When Li2BiIrO6 [R3] is calculated with r²SCAN, the average Bader volume per Li atom is 2.9 Å³, the average Bader volume per Bi atom is 14.6 Å³, the average Bader volume per Ir atom is 10.9 Å³ and the average Bader volume per O atom is 12.9 Å³. We ran r²SCAN+rVV10 on SnGe2Br6 [#164] and found that its principal EFG component V_zz at the Sn site is 0.012 ×10²¹ V/m², its η_Q(Sn) is 0.00, its principal EFG component V_zz at the Ge site is 0.88 ×10²¹ V/m², its η_Q(Ge) is 0.00, its magnitude of C_Q(Ge) is 4.19 MHz and its highest zero-field quadrupole resonance frequency of the Ge nuclei is 0.698 MHz. When α-manganese molybdate [#12] is calculated with r²SCAN+U+rVV10, the density ρ is 4.19 g/cm³ and the energy relative to the most stable decomposition products is 48 meV/atom. Experiment gives MnMoO4 (C2/m) a density of 4.05 g/cm³. We ran r²SCAN+rVV10 shifted to the HSE06 gap on C6H8N10S2Zn [#2] and found that its long-wavelength index of refraction is 1.84, its electronic contribution to the dielectric constant is 3.39, its refractive index at 589 nm is 1.89, its Δn(λ → ∞) is 0.265, its double refraction for 589 nm light is 0.294 and its V_d is 24. When Nb2Cs3OCl10 [#139] is calculated with r²SCAN+rVV10, the formation energy relative to the convex hull is 4 meV/atom, the cohesive energy is 4.08 eV/atom and the density ρ is 3.27 g/cm³. We ran r²SCAN on calcite-type aluminum orthoborate [#167] and found that its Fröhlich coupling constant α_h is 3.2 and its Fröhlich coupling constant α_e is 2.4. We ran r²SCAN on the (11-20) surface plane of CuPtRhMg3Y3 [#174] (terminated by a half layer of Mg over 2 Y) and found that its electron work function is 2.96 eV. We ran r²SCAN+rVV10 on ZrP2Se6 [#146] (T = 300 K) and found that its median group speed of heat-carrying modes in the direction of poorest heat conduction is 1.3 km/s and its median lifetime of heat-carrying phonons along the direction of lowest thermal conductivity is 32 ps. When PbCd3S3Se [#123] (with the lattice vectors of Cd3HgS3Se) is calculated with TM, the near-Fermi-level density of states (DOS, window half-width ≈ 0.2 eV) is 0.128 states/eV per atom. When MoSc6O12 [#148] is calculated with HSE06, the calculated E_g^dir is 3.93 eV. When MgGeZn2S4 [#25] is calculated with MACE-MPA-0 (machine-learned potential), the G_Hill is 12.50 GPa, the Hill-averaged Young's modulus is 33.52 GPa, the maximum zone-centre vibrational frequency of the computational cell is 351.7 cm-1, the VRH Poisson's ratio is 0.340, the longitudinal wave speed c_L in a polycrystal is 4.207 km/s and the polycrystalline shear wave velocity is 2.069 km/s. We ran PBEsol+DMFT on Pd2Ag3 [R-3m] and found that its largest paramagnetic-state d-shell local moment at long times is 0.019 Bohr magnetons, its maximum short-time (τ = 0) d-shell moment is 0.597 Bohr magnetons and its quasiparticle mass enhancement is 1.032.